Simulation summary

tetragonal strontium tungstate, Sr self-interstitial (Sr_i) by r2SCAN with HSE06 band edges (remark: further charges may be stable) => zero-phonon transition energy for hole capture by the q = +1 defect 4.04 eV, mean energy of the phonons coupled to hole capture by a centre of charge +1 73 meV, emission maximum assuming radiative hole capture by a center of charge +1 2.86 eV
larnite (dicalcium silicate), Al atom occupying a Si lattice site (Al_Si) by r2SCAN with HSE06 band edges => zero-phonon line (ZPL) for electron capture at q = 0 5.19 eV, Franck–Condon shift for electron capture at charge 0 1.55 eV, ⟨ħω⟩ (e⁻ capture, initial q = 0) 67 meV, lower limit of the Huang-Rhys parameter for electron capture at q = 0 23.3, classical barrier height E_b for radiationless electron capture at defect charge 0 2.13 eV, PL peak position for radiative electron capture by the 0 charge state 3.63 eV
BaMgBiF (P4/nmm), Bi on F's site by r2SCAN+rVV10 with HSE06 band edges => zero-phonon line (ZPL) for electron capture at q = +1 0.92 eV, Franck–Condon shift for electron capture at charge +1 0.48 eV, ⟨ħω⟩ (e⁻ capture, initial q = +1) 11 meV, classical barrier height E_b for radiationless electron capture at defect charge +1 0.10 eV, PL peak position for radiative electron capture by the +1 charge state 0.44 eV, emission FWHM at room temperature for electron capture in charge state +1 0.37 eV
barium dititanate (BaTi2O5) (Pnma), Pm atom occupying a Ba lattice site (Pm_Ba) by r2SCAN with HSE06 band edges (remark: further charges may be stable) => zero-phonon transition energy for hole capture by the q = 0 defect 3.98 eV, reorganization energy for hole capture by the q = 0 defect 0.78 eV, mean energy of the phonons coupled to hole capture by a centre of charge 0 80 meV, lower-bound Huang-Rhys factor for capture of a hole by the defect with charge 0 9.8, classical hole capture barrier from the configuration coordinate diagram (initial charge 0) 3.29 eV, emission maximum assuming radiative hole capture by a center of charge 0 3.20 eV